First-principles data

According to r2SCAN with HSE06 band edges, Mg_Ga in ordered Ga0.25Al0.75P (P-43m) (growth conditions most conducive to defect formation) has a formation energy with Fermi level at valence band top (charge 0) of 1.66 eV and a formation energy with Fermi level at valence band top (charge -1) of 1.78 eV.
At the DFT (r2SCAN) level, CaNi2Al5 (Immm) shows a plasma frequency of 4.73 eV, a rms Fermi velocity of 6.46 ×10⁵ m/s, a resistivity times mean free path of 15.4 ×10⁻¹⁶ Ω m², a lowest plasma frequency of 4.37 eV, a highest plasma frequency of 5.30 eV and a resistivity times mean free path along best axis of 12.9 ×10⁻¹⁶ Ω m².
At the r2SCAN+SOC level, ZrFe2Pd8 (C2/m) shows an orbital moments (spins along b, Zr) of -0.003 μB and an orbital moments (spins along [103], Zr) of -0.003 μB.
According to r2SCAN+U, FeCrIrO6 (P-31c) has a log moment slope with log volume of 0.49 and a hydrostatic bulk modulus of 188 GPa.
At the hybrid DFT (HSE06) level, RbCr5O8 (C2/m) shows a sizes of the largest moments within atomic spheres (Cr) of 2.46 μB.
At the DFT (r2SCAN) level, Zr5HgIn4 (P4/mmm) shows a mean interband ε2 from 800 to 2500 nm of 26.
According to DFT (r2SCAN), ordered AgGa0.5Al0.5 (R3m) has a reflectance (450 nm) of 76 %, a reflectance (550 nm) of 75 %, a reflectance (633 nm) of 76 % and a reflectance (650 nm) of 76 %.
At the hybrid DFT (HSE06) level, a random solid solution of CdGe0.25Si0.75As2 (I-42d) shows a computed gap bowing of 0.18 eV.
According to r2SCAN+rVV10 with HSE06 band edges, Pm-3m SrTiO3(100)/Fd-3m Ge(100) has a valence offset (film less substrate) of -3.10 eV and a conduction offset (film less substrate) of -0.438 eV.
At the DFT-PBEsol level, Ba_Cs in Cs2VCl4Br2 (I4/mmm) (1-in-8 replacement) shows a density of states within about 0.4 eV of the Fermi level of 0.450 states/eV per atom, a spin polarisation near the Fermi level of 99.92 %, a net spin moment of the cell of 5 μB and a largest spin moment on one atom of 1.184 μB.
At the DFT (r2SCAN) level, Mg2Cu3Ge (R-3m) shows a nearest neighbours (Cu–Ge) of 2.47 Å and a nearest neighbours (Mg–Cu) of 2.90 Å.
According to hybrid DFT (HSE06), Bi2O2S(001) surface (Pnnm) (t_film = 5.7 Å) has a mean distance to the nearest neighbour of 2.234 Å, a distance between the film's outermost nuclei of 4.194 Å and a shortest distance between two atoms of 2.076 Å.
According to r2SCAN with HSE06 band edges, V_Ga in Cu2Ga2Se3S (C2) (remark: further charges may be stable) has a unpaired electrons (charge -1) of 2, a unpaired electrons (charge -2) of 1 and a unpaired electrons (charge -3) of 0.00.
At the DFT (r2SCAN) level, Zr4Ru2Rh (R-3m) shows a mean Bader basin volume (Zr) of 15.1 Å³, a mean Bader basin volume (Ru) of 26.8 Å³ and a mean Bader basin volume (Rh) of 21.1 Å³.
According to DFT (r2SCAN), FeWN2 (P63/mmc) has a volume of 9.8 Å³ per atom.
At the r2SCAN+rVV10 level, Yb2Cl3 (C2/m) shows a cohesive energy of 4.00 eV/atom, a density of 5.48 g/cm³ and a formation energy with spin-orbit coupling of -2.284 eV/atom.
According to DFT (r2SCAN), ScMg5Pd2 (Immm) has a states at the Fermi level of 0.50 per eV per atom.
At the DFT (r2SCAN) level, BaSnF6 (R-3) (at 300 K) shows a median free path (heat carriers) of 6.0 nm, a median speed (heat carriers) of 1.9 km/s and a median lifetime (heat carriers) of 2.9 ps.
According to DFT (r2SCAN), Sc3AsO7 (C2221) (remark: has imaginary modes) has a most imaginary phonon frequency of -30 cm-1, a highest phonon frequency of 873 cm-1 and a highest longitudinal phonon frequency at gamma of 873 cm-1.
According to r2SCAN+rVV10, P42/mnm MgSb2O6(100) grown on F-43m BP(110) has a work of separation of 3.74 J/m², a shortest distance across of 1.45 Å and an interface dipole of 0.46 eV.
According to DFT (r2SCAN), the (001) surface of SrAg2Ge2 (I4/mmm) (ending in 2 Ag over Ge) has a work function of 3.68 eV.
At the DFT (r2SCAN) level, LaIrSi3 (I4mm) shows a colour CIELAB (L*) of 77, a colour CIELAB (a*) of 3, a colour CIELAB (b*) of 2 and a colour CIELAB (C*) of 3.
At the DFT (r2SCAN) level, Y2Fe2Rh2IrB4 (Fmmm) shows a resistivity times mean free path along worst axis of 36.1 ×10⁻¹⁶ Ω m².
According to DFT (r2SCAN), ordered Rb0.5K1.5O (P-4m2) has a quadrupole coupling size (O) of 0.461 MHz and a highest NQR line (O) of 0.122 MHz.